K4Se3S (space group P3m1)
functional: PBEsol
unit cell volume (8 atoms): 256.2 Å³

AgTaS$_3$ (space group Cmcm)
functional: PBE
cell volume (20 atoms): 377.8 Å³

Nb$_2$VO$_6$ (space group P4$_2$/mnm)
functional: r2SCAN+U
unit cell volume (18 atoms): 207.9 Å³

ZrNbSe$_2$ (space group P$\bar{6}$m2)
functional: r²SCAN
unit cell volume (4 atoms): 75.80 Å³

YAlF$_6$ (space group Fm$\bar{3}$m)
functional: PBE
cell volume: 516.5 Å³
number of formula units Z: 4

Nb6WPd (space group I4/mmm)
functional: HSE06
conventional cell volume (16 atoms): 274.8 Å³

LaYMgO4 (space group P4/nmm)
functional: r²SCAN
volume of the conventional unit cell (14 atoms): 222.7 Å³
volume per atom: 15.91 Å³

YAg (space group Cmcm)
functional: r2SCAN+rVV10
unit cell volume (8 atoms): 194.1 Å³

D019 Mn$_3$Ga
functional: r²SCAN
unit cell volume: 116.2 Å³
number of atoms in the cell: 8

Sr$_2$TiRuO$_6$ (space group P4/mmm)
functional: LDA
cell volume (10 atoms): 115.4 Å³

ordered Ga$_{0.75}$Al$_{0.25}$Se$_{0.625}$S$_{0.375}$ (space group P3m1)
functional: r2SCAN+D3(BJ)
unit cell volume (16 atoms): 373.9 Å³

CsBa3(CN2)(N3)F4 (space group P-421m)
functional: r2SCAN+rVV10
volume of the conventional unit cell: 1051 Å³
number of atoms in the cell: 56

rhombohedral bismuth iron oxide
functional: PBE
volume of the unit cell (hexagonal axes): 383.5 Å³
number of atoms in the cell: 30
volume per atom: 12.78 Å³

Au2In2Sn (space group P3m1)
functional: PBEsol
unit cell volume (Z = 1): 118.9 Å³

HgS$_2$O$_7$ (space group C2/c)
functional: HSE06+D3
volume of the unit cell: 584.0 Å³
number of formula units Z: 4

SrCa2Ge2O7 (space group I4/mmm)
functional: r2SCANh
volume of the conventional unit cell: 271.2 Å³
number of atoms in the cell: 24
volume per atom: 11.30 Å³